HSE06 gives Cl on O's site next to Si on Zr's site in monoclinic ZrO2 (P21/c) (remark: the host may rearrange around Cl_O–Si_Zr(+3)) a metastable (+3/+4) transition level below the conduction band of 5.02 eV, a metastable (+2/+3) triple donor level above the valence band of 0.58 eV and a metastable (+2/+3) triple donor level below the conduction band of 4.63 eV.